PET-OMAD-S (machine-learned potential) predicts that HfTiN2 (space group Pmmn) has a volume of the unit cell of 83.35 Å³, a number of formula units Z of 2 and a volume per atom of 10.42 Å³.
DFT (PBE) gives cubic C1 N3 Nb4 (space group Pm-3m) a volume of the unit cell (8 atoms) of 86.81 Å³.
DFT (PBE) predicts that MgZrN2 (space group R-3m) has a volume of the unit cell (hexagonal axes) of 139.1 Å³, a number of formula units Z of 3 and a volume per atom of 11.59 Å³.
HSE06+D3 predicts that Pb2V2O5(SeO3)2 (space group P-1) has a volume of the unit cell of 465.8 Å³, a number of atoms in the cell of 34 and a volume per atom of 13.70 Å³.
r2SCAN+U predicts that pyrolusite (MnO2) has a volume of the unit cell (Z = 2) of 55.44 Å³.
DFT (r2SCAN) predicts that tetragonal perovskite BaTiO3 has a volume of the unit cell (Z = 1) of 64.87 Å³.
HSE06+D3 predicts that Cd2Al2Se3Te2 (space group P-3m1) has a volume of the unit cell (Z = 1) of 245.9 Å³.
SevenNet-0+D3(BJ) (machine-learned potential) gives CdHg3Se4 (space group Cm) a volume of the unit cell of 471.1 Å³ and a number of atoms in the cell of 16.
r2SCAN+U predicts that orthorhombic Cu1 K5 O4 (space group P2_12_12_1) has a volume of the unit cell of 915.2 Å³ and a number of formula units Z of 4.
r2SCAN+U gives rhombohedral Ca1 Ni1 O6 Ti2 (space group R3) a volume of the unit cell (hexagonal axes) of 330.6 Å³ and a number of atoms in the cell of 30.
DFT (PBEsol) predicts that monoclinic Na1 O3 Ru1 (space group P2_1/m) has a volume of the unit cell of 118.7 Å³ and a number of atoms in the cell of 10.
r2SCAN+rVV10 gives K2PbI4 (space group Cmmm) a volume of the unit cell of 656.9 Å³ and a number of atoms in the cell of 14.
PBE+D3(BJ) gives monoclinic S8 Ti3 V1 (space group P2/m) a volume of the unit cell of 209.4 Å³, a number of formula units Z of 1 and a volume per atom of 17.45 Å³.
PET-OMat-S (machine-learned potential) gives B2 AuZn a volume of the unit cell (Z = 1) of 32.33 Å³ and a volume per atom of 16.16 Å³.
hybrid DFT (HSE06) gives Ta3Nb3Co4Cu2 (space group I4/mmm) (remark: doubtful: the cells may differ in a second way, such as a distortion that only some of them made, so their differences needn't come from the stated change) a volume of the unit cell of 341.5 Å³, a number of formula units Z of 2 and a volume per atom of 14.23 Å³.
DFT (r2SCAN) predicts that cubic Co4 Li1 O8 (space group F-43m) has a volume of the unit cell of 495.0 Å³ and a number of atoms in the cell of 52.